Simulation summary

PBEsol predicts that CdZn4SSe4 (space group I-4m2) has a bulk modulus K of 65 GPa. SevenNet-l3i5 (machine-learned potential) predicts that TiAu5 (space group Cmmm) (remark: doubtful: it relaxed to a cell whose proportions differ from the given one's by over 8%) has a bulk modulus K of 127 GPa. r²SCAN predicts that La2Co3NiB4 (space group C222) has a bulk modulus K of 143 GPa. r²SCAN gives CaPd4In6 (space group I-42m) a bulk modulus K of 86 GPa.